Calculated properties

## BaCa2Ge2 (P21/m)
DFT (r2SCAN) results
DOS(EF): 0.26 per eV per atom